Computed values

| Crystal | Space group | Theory | Remark | Result |
|---|---|---|---|---|
| tetragonal InZr | P4/mmm | r2SCAN | - | mass per unit volume 7.80 g/cm3; cohesive energy 4.48 eV/atom; density of states at the Fermi level 0.577 per eV per atom |
| TiPtGa2 | P4/mmm | r2SCAN | - | wavelength of the dip in R(λ) 390 nm; R<sub>min</sub> at the reflectivity dip 42 % |
| trigonal BaO<sub>8</sub>SiV<sub>2</sub> | P-3 | r2SCAN | - | V–O nearest-neighbor distance 1.65 angstrom; Si–O nearest-neighbor distance 1.77 angstrom; Ba–O nearest-neighbor distance 2.89 angstrom |
| tetragonal AuSi<sub>2</sub>SrZn | I-4m2 | r2SCAN | - | DOS at the Fermi level (SOC included) 0.22 per eV per atom |
| orthorhombic Ca<sub>2</sub>O<sub>4</sub>Pt | Pbam | r2SCAN + spin-orbit coupling | The undoped crystal's own electrons and holes change the coefficient by 10 μV/K or more up to 10¹⁸ per cm³ at 900 K, and the second set's often at heavier doping and lower temperature too. Those values hang on the gap, and on giving electrons and holes the same relaxation time. r2SCAN usually makes a gap too narrow. HSE06 gives these bands a gap of 2.85 eV | n<sub>i</sub> at 900 K 8.6e+16 cm^-3 |
| Fr2NaAmCl6 | Fm-3m | HSE06 | - | computed band gap 3.01 eV |
| monoclinic NiPd<sub>2</sub>Si<sub>4</sub>Zr | Pm | PBEsol | - | atomic volume 14.5 Å³/atom |
| Sr2FeWO6 | P21/c | r2SCAN+U | - | electron effective mass in a direction tilted 9 degrees from the c axis 1.5 mₑ; effective electron mass at 9° to the a* axis 3.4 mₑ; electron m* (∥ b) 3.5 mₑ |
| orthorhombic La<sub>2</sub>Se<sub>5</sub>SnZn | Cmc2<sub>1</sub> | r2SCAN + spin-orbit coupling | - | VB spin splitting 6 meV; spin splitting Δ<sub>CB</sub> 0.00 meV |
| monoclinic C<sub>2</sub>Sc<sub>2</sub>W | C2/c | r2SCAN | - | bulk elastic modulus 158 GPa |
| rhombohedral CdGa<sub>4</sub>P<sub>4</sub>S | R3m | DD-PBE0 | - | computed smallest valence-to-conduction band gap at the same k-point 2.171 eV |
| orthorhombic AlGeMn | Pnma | r2SCAN | - | Al NQCC (absolute value) 6.00 MHz; highest NQR transition frequency for Al 1.79 MHz; zz component of the Ge electric-field-gradient tensor in its principal axis system 4.41 ×10²¹ V/m²; electric field gradient asymmetry η at the germanium nucleus 0.98; Ge NQCC (absolute value) 20.9 MHz; highest NQR transition frequency for Ge 3.19 MHz |